Computed values

At the AM05 level, monoclinic NaScBi2Sb2 (Pm, no. 6) shows a unit cell volume of 161.8 Å³ and a number of atoms in the cell of 6.
According to r2SCAN+rVV10, TlNbF6 (R-3) has a unit cell volume (hexagonal axes) of 369.6 Å³, a number of atoms in the cell of 24 and a volume per atom of 15.40 Å³.
According to DFT (LDA), cubic CaLaIn4 (F-43m, no. 216) has a unit cell volume (24 atoms) of 611.2 Å³.
At the DFT (LDA) level, Zr12Si8SeS3 (P-1) shows a unit cell volume of 821.3 Å³ and a number of formula units Z of 2.
At the DFT (r2SCAN) level, tetra-auricupride (CuAu) shows a unit cell volume (2 atoms) of 29.06 Å³ and a volume per atom of 14.53 Å³.
According to r2SCAN+rVV10, orthorhombic LaNdTe3 (Pnma, no. 62) has a unit cell volume of 670.6 Å³, a number of formula units Z of 4 and a volume per atom of 33.53 Å³.
At the DFT (PBE) level, monoclinic ordered Ga0.5Al0.5Sb (Cm, no. 8) shows a unit cell volume of 479.8 Å³, a number of atoms in the cell of 16 and a volume per atom of 29.99 Å³.
At the r2SCAN+U level, orthorhombic NaCrZrF7 (Cmcm, no. 63) shows a unit cell volume (Z = 4) of 570.8 Å³ and a volume per atom of 14.27 Å³.
At the hybrid DFT (HSE06) level, tetragonal SmRhP (I41md, no. 109) shows a unit cell volume of 229.0 Å³ and a number of formula units Z of 4.
According to WC, tetragonal BaCuGaP2 (I-4m2, no. 119) has a unit cell volume (Z = 2) of 199.3 Å³.
According to rVV10, W4SeTe7 (Cm) has a unit cell volume (24 atoms) of 623.8 Å³.
According to DFT (r2SCAN), NaCl-type HgSe has a unit cell volume (8 atoms) of 189.0 Å³.
According to DFT (r2SCAN), MnZn4 (C2/m) has a unit cell volume of 141.0 Å³, a number of atoms in the cell of 10 and a volume per atom of 14.10 Å³.
According to r2SCAN+rVV10, rhombohedral Ru3IrGeSi3 (R3, no. 146) has a unit cell volume (hexagonal axes, 24 atoms) of 320.9 Å³.
According to r2SCAN+rVV10, orthorhombic BiMoS3 (Amm2, no. 38) has a unit cell volume of 1267 Å³, a number of formula units Z of 12 and a volume per atom of 21.11 Å³.
According to DFT (r2SCAN), HfTl2Ga (Fmmm) has a unit cell volume (Z = 4) of 346.1 Å³.
At the PBEsol+D3 level, trigonal InBPSb (P3m1, no. 156) shows a unit cell volume of 85.80 Å³, a number of atoms in the cell of 4 and a volume per atom of 21.45 Å³.
According to DFT (PBEsol), tetragonal Ta5Mn4Fe (P4/mmm, no. 123) has a unit cell volume (Z = 1) of 138.4 Å³.
At the PET-OMAD-S (machine-learned potential) level, MgGa2SnN4 (Fmm2) shows a unit cell volume of 403.1 Å³ and a number of formula units Z of 4.
At the DFT (r2SCAN) level, orthorhombic Sr2AlSi3 (Imm2, no. 44) shows a unit cell volume (Z = 2) of 281.4 Å³.
According to DFT (r2SCAN), trigonal Ga5AlSb6 (P3m1, no. 156) has a unit cell volume (12 atoms) of 347.1 Å³ and a volume per atom of 28.93 Å³.
According to MACE-MPA-0 (machine-learned potential), CdSb2O6 (P-31m) has a unit cell volume (9 atoms) of 120.6 Å³.
At the PBE+D3 level, hexagonal P4O10 shows a unit cell volume (hexagonal axes, Z = 6) of 1221 Å³.
At the DFT (r2SCAN) level, RuO2 (Pa-3) shows a unit cell volume (12 atoms) of 113.9 Å³.